Calculated properties

r2SCAN+rVV10 run on TlAuI6 (thallium gold iodide) (P-1) finished: avg. Bader charge (Tl) = 0.64 e, avg. Bader charge (Au) = 0.14 e, avg. Bader charge (I) = -0.13 e
r2SCAN with HSE06 band edges run on ScIn(BO3)2 (R-3), Zr_{Sc}, in the growth that favours it most (remark: further charges may be stable) finished: E_form (EF at midgap) = -0.16 eV
r2SCAN+rVV10 with HSE06 band edges run on CaSn2F6 (calcium tin fluoride) (P-1), Ho_{Ca} finished: PL FWHM (300 K, hole capture, initial charge 0) = 0.64 eV
r²SCAN run on La3Cd2As6 (lanthanum cadmium arsenide) (C2/m) (remark: metallic, and in good metals electrons carry most of the heat) finished: ratio of bulk modulus to shear modulus = 1.70, speed of longitudinal sound waves = 4.35 km s⁻¹, vt = 2.50 km s⁻¹, Debye velocity = 2.77 km s⁻¹, T_Debye = 283 K, minimum lattice thermal conductivity = 0.61 W/mK